With r2SCAN meta-GGA, we obtain for Cr2Ni5Ir2 [P-1, No. 2] a density of states at the Fermi level with spin-orbit coupling of 1.01 per eV per atom and a SOC-corrected cohesive energy of 4.76 eV per atom.